Calculated properties

- hexagonal CsMo3S3 (#176): r²SCAN+SOC (remark: The undoped crystal's own electrons and holes change the coefficient by 10 μV/K or more up to 10²⁰ per cm³ at 300 K, up to 10²⁰ at 600 K and up to 10²⁰ at 900 K, and the second set's often at heavier doping and lower temperature too. Those values, of which some even have their sign reversed, hang on the gap, and on giving electrons and holes the same relaxation time. r2SCAN usually makes a gap too narrow. HSE06 gives these bands a gap of 0.02 eV) undoped carriers of each sign (300 K) 3.7e+19 per cm³, undoped carriers of each sign (600 K) 5.8e+19 per cm³, undoped carriers of each sign (900 K) 8.3e+19 per cm³
- layered hexagonal MgMoN2: r²SCAN+SOC (remark: The undoped crystal's own electrons and holes change the coefficient by 10 μV/K or more up to 10¹⁸ per cm³ at 900 K, and the second set's often at heavier doping and lower temperature too. Those values hang on the gap, and on giving electrons and holes the same relaxation time. r2SCAN usually makes a gap too narrow. HSE06 gives these bands a gap of 1.24 eV) undoped carriers of each sign (600 K) 2.7e+16 per cm³, undoped carriers of each sign (900 K) 7.2e+17 per cm³
- monoclinic BaAg2SnSe2S2 (#5): HSE06+SOC undoped carriers of each sign (600 K) 2.7e+14 per cm³, undoped carriers of each sign (900 K) 2.1e+16 per cm³
- CuNbO3 (C2/m): r²SCAN+SOC (remark: The undoped crystal's own electrons and holes change the coefficient by 10 μV/K or more up to 10¹⁹ per cm³ at 900 K, and the second set's often at heavier doping and lower temperature too. Those values, of which some even have their sign reversed, hang on the gap, and on giving electrons and holes the same relaxation time. r2SCAN usually makes a gap too narrow. HSE06 gives these bands a gap of 2.19 eV; The holes are so heavy that they may hop rather than move in bands, which the calculation assumes) undoped carriers of each sign (600 K) 1.8e+16 per cm³, undoped carriers of each sign (900 K) 1.3e+18 per cm³
- tetragonal BaSr2AsN (#123): r²SCAN+SOC (remark: The undoped crystal's own electrons and holes change the coefficient by 10 μV/K or more up to 10¹⁹ per cm³ at 300 K, up to 10²⁰ at 600 K and up to 10²⁰ at 900 K, and the second set's often at heavier doping and lower temperature too. Those values, of which some even have their sign reversed, hang on the gap, and on giving electrons and holes the same relaxation time. r2SCAN usually makes a gap too narrow. HSE06 gives these bands a gap of 0.50 eV) undoped carriers of each sign (300 K) 1.5e+18 per cm³, undoped carriers of each sign (600 K) 1.1e+19 per cm³, undoped carriers of each sign (900 K) 3.2e+19 per cm³
- orthorhombic Ba4AsPO (#63): HSE06+SOC undoped carriers of each sign (600 K) 2.6e+14 per cm³, undoped carriers of each sign (900 K) 3.1e+16 per cm³
- chalcopyrite zinc tin phosphide: r²SCAN+SOC undoped carriers of each sign (900 K) 2.1e+16 per cm³
- D022 TaGa3: r²SCAN+SOC (remark: The undoped crystal's own electrons and holes change the coefficient by 10 μV/K or more up to 10²¹ per cm³ at 300 K, up to 10²¹ at 600 K and up to 10²¹ at 900 K, and the second set's often at heavier doping and lower temperature too. Those values, of which some even have their sign reversed, hang on the overlap, and on giving electrons and holes the same relaxation time. HSE06 gives these bands no gap) undoped carriers of each sign (300 K) 4.2e+20 per cm³, undoped carriers of each sign (600 K) 5.4e+20 per cm³, undoped carriers of each sign (900 K) 6.9e+20 per cm³
- orthorhombic LiAg3O2 (#72): HSE06+SOC undoped carriers of each sign (900 K) 1.6e+15 per cm³
- half-Heusler titanium cobalt antimonide: r²SCAN+SOC (remark: The undoped crystal's own electrons and holes change the coefficient by 10 μV/K or more up to 10¹⁸ per cm³ at 900 K, and the second set's often at heavier doping and lower temperature too. Those values hang on the gap, and on giving electrons and holes the same relaxation time. HSE06 gives these bands a gap of 1.40 eV) undoped carriers of each sign (600 K) 7.3e+15 per cm³, undoped carriers of each sign (900 K) 7.2e+17 per cm³
- trigonal Ag3O (#162): HSE06+SOC undoped carriers of each sign (300 K) 1.5e+19 per cm³, undoped carriers of each sign (600 K) 5.1e+19 per cm³, undoped carriers of each sign (900 K) 1e+20 per cm³
- orthorhombic BaAl2Si2 (#62): r²SCAN+SOC (remark: The undoped crystal's own electrons and holes change the coefficient by 10 μV/K or more up to 10²⁰ per cm³ at 300 K, up to 10²⁰ at 600 K and up to 10²¹ at 900 K, and the second set's often at heavier doping and lower temperature too. Those values, of which some even have their sign reversed, hang on the overlap, and on giving electrons and holes the same relaxation time. r2SCAN can close a real gap. HSE06 gives these bands no gap) undoped carriers of each sign (300 K) 9.9e+19 per cm³, undoped carriers of each sign (600 K) 1.3e+20 per cm³, undoped carriers of each sign (900 K) 1.8e+20 per cm³
- monoclinic Zr2TiNi3PdAs4 (#6): HSE06+SOC undoped carriers of each sign (300 K) 1.9e+20 per cm³, undoped carriers of each sign (600 K) 2.5e+20 per cm³, undoped carriers of each sign (900 K) 3.8e+20 per cm³
- tetragonal Cd2SnSiAs4 (#121): r²SCAN+SOC (remark: The undoped crystal's own electrons and holes change the coefficient by 10 μV/K or more up to 10¹⁹ per cm³ at 300 K, up to 10²⁰ at 600 K and up to 10²⁰ at 900 K, and the second set's often at heavier doping and lower temperature too. Those values, of which some even have their sign reversed, hang on the gap, and on giving electrons and holes the same relaxation time. r2SCAN usually makes a gap too narrow) undoped carriers of each sign (300 K) 5e+18 per cm³, undoped carriers of each sign (600 K) 2.2e+19 per cm³, undoped carriers of each sign (900 K) 5.2e+19 per cm³
- BaAs2P (C2/m): r²SCAN+SOC (remark: The undoped crystal's own electrons and holes change the coefficient by 10 μV/K or more up to 10¹⁸ per cm³ at 600 K and up to 10¹⁹ at 900 K, and the second set's often at heavier doping and lower temperature too. Those values, of which some even have their sign reversed, hang on the gap, and on giving electrons and holes the same relaxation time. r2SCAN usually makes a gap too narrow. HSE06 gives these bands a gap of 0.91 eV) undoped carriers of each sign (300 K) 1e+14 per cm³, undoped carriers of each sign (600 K) 1.3e+17 per cm³, undoped carriers of each sign (900 K) 2.1e+18 per cm³
- rhombohedral platinum diselenide (PtSe2) (#166): r²SCAN+SOC (remark: The undoped crystal's own electrons and holes change the coefficient by 10 μV/K or more up to 10¹⁹ per cm³ at 600 K and up to 10²⁰ at 900 K, and the second set's often at heavier doping and lower temperature too. Those values, of which some even have their sign reversed, hang on the gap, and on giving electrons and holes the same relaxation time. r2SCAN usually makes a gap too narrow. HSE06 gives these bands a gap of 0.76 eV) undoped carriers of each sign (300 K) 8.8e+15 per cm³, undoped carriers of each sign (600 K) 2.2e+18 per cm³, undoped carriers of each sign (900 K) 1.8e+19 per cm³